DFT results

crystal & space group & system & method & remark & surface formation energy [J/m2] \\
\hline
(100)-oriented O1 Sc4 Zr1 surface & C2/c, #15 & - & r2SCAN+rVV10 & - & 1.57 \\
(20-21)-oriented C2 In1 Zr3 surface & P63/mmc, #194 & - & DFT-r2SCAN & - & 1.98 \\
(11-20)-oriented ordered ScSe0.5S0.5 surface & R3m, #160 & 9.1 Å film & DFT-PBEsol & - & 1.26 \\
(130)-oriented Sillén-type BaBiO2Br surface & Cmcm, #63 & - & DFT-r2SCAN & - & 0.38 \\
(10-10)-oriented Cl1 Cs3 F2 surface & P-3m1, #164 & 11.4 Å film & DFT (LDA) & doubtful: it includes the strain energy of another functional's geometry & 0.32 \\
(0001)-oriented Os1 Pt7 Ru8 Sc15 V1 surface & R3m, #160 & - & DFT-r2SCAN & - & 2.02 \\
In5Sn6 & C2/m & (110) surface, 16.2 Å film & DFT-r2SCAN & - & 0.36 \\
Ba4Fe3Se10 & P21/c & (010) surface, ending in Se over half a plane of Fe, Se, Se, Ba, Ba and FeSe2 & r2SCAN+rVV10 & - & 0.60 \\
Cu2InAlTe4 & I-42m & (100) surface, 12.2 Å film & PET-OMAD-S (machine-learned potential) & - & 0.57 \\
(21-30)-oriented Nb3 Se4 surface & P63/m, #176 & - & DFT-r2SCAN & - & 0.75 \\
ZnIn2GeO6 & R3 & (0001) surface & DFT-r2SCAN & may be polar & 1.16 \\
(2-1-12)-oriented Cs1 Nb1 O6 Te1 surface & P312, #149 & - & DFT-r2SCAN & - & 0.46 \\
(331)-oriented As1 Cs1 K2 surface & Fm-3m, #225 & - & r2SCAN+rVV10 & - & 0.33 \\
(111)-oriented Os2 Sc1 Ta1 surface & Fm-3m, #225 & - & DFT-r2SCAN & - & 3.15 \\
(010)-oriented Mn1 Pd6 Zn5 surface & Cmmm, #65 & - & DFT-r2SCAN & - & 1.51 \\
(110)-oriented Al4 Mg1 O7 surface & C2/c, #15 & terminated by O over Al & DFT-r2SCAN & - & 1.77 \\
(311)-oriented Co2 Pt1 surface & Cmcm, #63 & - & DFT-r2SCAN & - & 2.16 \\
MgFe2O4 & Cmcm & (130) surface, ending in O over Mg & r2SCAN+U & - & 1.11 \\
Bi3Zn2Ta3O14 & R-3m & (21-31) surface & DFT-r2SCAN & - & 0.78 \\
(001)-oriented Ge1 K1 S4 Y1 surface & P21, #4 & terminated by K over S & r2SCAN+rVV10 & - & 0.26 \\
(101)-oriented Ga6 Sn1 surface & P4/nbm, #125 & 11.8 Å film & DFT-PBEsol & - & 0.59 \\
(131)-oriented CrB-type vanadium monoboride surface & - & - & DFT-r2SCAN & - & 3.92 \\
(103)-oriented stannite copper manganese tin selenide surface & I-42m, #121 & terminated by a half layer of Mn over Se & DFT-r2SCAN & - & 0.61 \\
(210)-oriented Ba2 Hf1 S2 Te2 surface & I4/mmm, #139 & terminated by Ba2 Hf1 S2 Te2 over Ba2 Hf1 S2 Te2 & r2SCAN+rVV10 & - & 0.72 \\
(130)-oriented Ag5 Ba2 Sn3 surface & Ibam, #72 & - & r2SCAN+rVV10 & - & 0.84 \\
(11-20)-oriented Au3 Ca1 Zn3 surface & P63/m, #176 & 8.3 Å film & DFT-PBEsol & - & 0.98 \\
(100)-oriented ordered Ga0.875Al0.125P surface & F-43m, #216 & terminated by a half layer of Ga over 4 P & DFT-r2SCAN & - & 1.25 \\
(100)-oriented Pt8 Ti1 surface & I4/mmm, #139 & 16.6 Å film & PET-OMAD-S (machine-learned potential) & - & 2.35 \\
(010)-oriented ordered Mg0.5Zn0.5Se surface & Pna21, #33 & 8.2 Å film & PET-OMat-S (machine-learned potential) & - & 0.32 \\
(001)-oriented Sb1 Sn2 Y3 Zr2 surface & P4/nmm, #129 & - & DFT-r2SCAN & - & 0.60 \\
(101)-oriented Al1 C4 N14 Na1 O1 Si6 surface & P1, #1 & - & DFT-r2SCAN & - & 1.22 \\
(110)-oriented Ge1 Rb2 S3 surface & C2/m, #12 & - & DFT-r2SCAN & - & 0.19 \\